Simulation summary

crystal; symmetry; theory; net magnetic moment [μB/formula unit]
monoclinic CuMg4O5; P2_1/m; r2SCAN+U; 0.00